DFT results

compound	space group	functional	remark	total magnetic moment [μB/formula unit]
Cu4Pt3Pd4	R-3m	DFT-r2SCAN	the magnetic order is undecided	1.15
Bi3Ga	R-3m	r2SCAN+rVV10	-	0.00
Fe5LaCa2Ba2O13	Ima2	r2SCAN+U	-	0.00
OsSc6Te2	P-62m	DFT-r2SCAN	-	0.00